GaLiPdTi (F-43m, cubic) by r2SCAN+rVV10 => conventional cell volume (16 atoms) 224.0 Å³
Si2WZr2 (P4/mbm, tetragonal) by r2SCAN => unit cell volume (10 atoms) 170.2 Å³
Zr3N2O3 (Cmc21) by MACE-MPA-0 (machine-learned potential) => volume of the conventional unit cell 473.7 Å³, number of atoms in the cell 32, volume per atom 14.80 Å³
Ag2Cl6Te (R-3, rhombohedral) by LDA => volume of the conventional unit cell (hexagonal axes, Z = 3) 626.9 Å³
HgMg3Se3Te (Pm, monoclinic) by r2SCAN => unit cell volume 229.1 Å³, number of formula units Z 1
AlGa4In2Sb7 (R3m, rhombohedral) by PBEsol => cell volume V (hexagonal axes, 42 atoms) 1277 Å³
Ag2LaSi2Sr (P-3m1, trigonal) by HSE06 => unit cell volume (6 atoms) 146.7 Å³, volume per atom 24.45 Å³
C5CrHfTi3 (R3m, rhombohedral) by vdW-DF-C09 => cell volume (hexagonal axes) 302.2 Å³, number of atoms in the cell 30
WTi3Si4 (Pmm2) by PBE => unit cell volume 119.3 Å³, number of atoms in the cell 8
Al2As3Ga (Immm, orthorhombic) by GFN1-xTB (tight binding) => conventional cell volume 209.9 Å³, number of atoms in the cell 12
STe5Ti2 (Pm, monoclinic) by r2SCAN+D3(BJ) => volume of the conventional unit cell 206.5 Å³, number of formula units Z 1
Ag4AlTa (F-43m, cubic) by MACE-MPA-0 (machine-learned potential) => conventional cell volume (Z = 4) 434.9 Å³
BiInTe2 (R-3m, rhombohedral) by r2SCAN+rVV10 => conventional cell volume (hexagonal axes) 393.6 Å³, number of atoms in the cell 12
BaSi6 (Cmcm, orthorhombic) by PET-MAD-S 1.6 (machine-learned potential) => cell volume 559.4 Å³, number of atoms in the cell 28, volume per atom 19.98 Å³
V4Cr2O9F3 (Amm2) by PBE+U => cell volume 389.9 Å³, number of formula units Z 2
BiIn (I4/m, tetragonal) by PBEsol => conventional cell volume (16 atoms) 471.0 Å³
MgVN2 (R-3m) by r2SCAN => volume of the conventional unit cell (hexagonal axes) 109.2 Å³, number of atoms in the cell 12, volume per atom 9.100 Å³
CInNi (Pm, monoclinic) by r2SCAN => unit-cell volume 1063 Å³, number of atoms in the cell 72
FLuO (P21/c, monoclinic) by r2SCAN+rVV10 => conventional cell volume 157.9 Å³, number of formula units Z 4
Cu2SnTe3 (Cc) by MACE-MPA-0 (machine-learned potential) => cell volume V 706.6 Å³, number of formula units Z 4
AuF5Pb (P-1, triclinic) by HSE06 => unit cell volume (Z = 1) 154.1 Å³
RbYS2 (R3m) by OFR2 => unit cell volume (hexagonal axes) 319.5 Å³, number of formula units Z 3
AlO3Sc (R3c, rhombohedral) by PBE => volume of the conventional unit cell (hexagonal axes) 301.5 Å³, number of atoms in the cell 30
ordered Hf0.5Ti0.5Ge (R-3m, rhombohedral) by TPSS => conventional cell volume (hexagonal axes) 221.5 Å³, number of atoms in the cell 12, volume per atom 18.46 Å³